- Ti2Se2S in R-3m: r2SCAN+rVV10 bulk modulus 51 GPa
- hercynite (FeAl<sub>2</sub>O<sub>4</sub>): r2SCAN+U bulk modulus 206 GPa [measured: bulk modulus = 211 GPa]
- CsAgP<sub>2</sub>O<sub>6</sub> in P2<sub>1</sub>/c: r2SCAN bulk modulus 36 GPa
- CaWN<sub>3</sub> in C2/m: r2SCAN bulk modulus 125 GPa
- Mg<sub>3</sub>Y<sub>2</sub>Lu<sub>2</sub>Co<sub>2</sub> in C2/m, C2/m-ordered, unlike-pair fraction 75%: PET-OMat-S (machine-learned potential) bulk modulus 46 GPa
- Ti<sub>3</sub>MoC<sub>4</sub> in I4/mmm: r2SCAN bulk modulus 290 GPa
- Ni<sub>5</sub>SiSe<sub>2</sub> in I4/mmm: r2SCAN+rVV10 bulk modulus 64 GPa
- K<sub>2</sub>ZrTaO<sub>6</sub> in Fm-3m: HSE06 bulk modulus 172 GPa
- Co<sub>5</sub>Pt<sub>4</sub> in P4/mmm: r2SCAN bulk modulus 224 GPa
- Ni9Co2O12 in C2/m: r2SCAN+U bulk modulus 195 GPa
- IrCu<sub>3</sub>Ag<sub>2</sub> in P-3m1: PBEsol bulk modulus 175 GPa
- Li<sub>2</sub>WO<sub>2</sub>(OH)<sub>4</sub> in C2/m: r2SCAN+D4 bulk modulus 49 GPa
- C<sub>15</sub>H<sub>9</sub>N in Fdd2: r2SCAN+rVV10 bulk modulus 16 GPa
- ErCoC in P4<sub>2</sub>/mmc: r2SCAN bulk modulus 143 GPa
- BaCaSr<sub>2</sub>Au<sub>8</sub> in C2/m: PET-OMat-S (machine-learned potential) bulk modulus 44 GPa
- Ta<sub>4</sub>W in I4/m: r2SCAN+rVV10 bulk modulus 223 GPa